| compound | symmetry | method | result |
|---|---|---|---|
| tsumoite (bismuth monotelluride) | - | PBE+D3(BJ) | unit cell volume 401.9 Å³; number of atoms in the cell 12; volume per atom 33.49 Å³ |
| trigonal NaKCl2 | P-3m1, no. 164 | PET-OMat-S (machine-learned potential) | unit cell volume 110.3 Å³; number of formula units Z 1 |
| MgIn11W12O48 | Amm2 | r2SCAN+U | unit cell volume (Z = 2) 1735 Å³ |
| Ca2Al3GaSe8 | Pm | HSE06 | unit cell volume (14 atoms) 355.9 Å³ |
| monoclinic Nb2Te4O13 | Pc, no. 7 | r2SCAN | unit cell volume (38 atoms) 569.2 Å³ |
| cubic InB3As4 | P-43m, no. 215 | PBEsol | unit cell volume 135.6 Å³; number of formula units Z 1 |
| Ba2PtIrN2 | Pmmm | r2SCAN | unit cell volume 125.0 Å³; number of formula units Z 1 |
| monoclinic ZrHfSe2Te2 | P2/m, no. 10 | rVV10 | unit cell volume 173.3 Å³; number of formula units Z 1 |
| δ-titanium(III) nitride | - | TPSS | unit cell volume 76.52 Å³; number of atoms in the cell 8 |
| monoclinic C8H18N2S4 | C2/m, no. 12 | rVV10 | unit cell volume 690.0 Å³; number of formula units Z 2; volume per atom 10.78 Å³ |
| Ta | Im-3m | EAM (force field) | unit cell volume (2 atoms) 36.02 Å³; volume per atom 18.01 Å³ |
| orthorhombic Zn4Mg4SeTe7 | Pmm2, no. 25 | B3LYP | unit cell volume 506.4 Å³; number of formula units Z 1; volume per atom 31.65 Å³ |
| monoclinic RhCuNb2 | C2/m, no. 12 | PBEsol | unit cell volume (24 atoms) 357.3 Å³ |
| BC8 carbon | - | non-SCC DFTB (tight binding) | unit cell volume (16 atoms) 91.96 Å³ |
| K5Hg3Sn2Bi | Cmc21 | r2SCAN+rVV10 | unit cell volume (Z = 4) 1574 Å³ |
| monoclinic TaMgCaN3 | Cc, no. 9 | r2SCANh | unit cell volume (24 atoms) 352.3 Å³ |